At the PET-OMat-S (machine-learned potential) level, Sc2ZrIn [#25] shows a cell volume of 93.31 Å³ and a number of atoms in the cell of 4.
At the r²SCAN level, Mg2Ga [#190] shows a cell volume of 354.4 Å³, a number of formula units Z of 6 and a volume per atom of 19.69 Å³.
According to r²SCAN, beta-Sn [I41/amd] has a cell volume of 110.2 Å³ and a number of atoms in the cell of 4.
According to GGA-PBEsol, ScRuNiAl [F-43m] has a cell volume of 222.6 Å³ and a number of formula units Z of 4.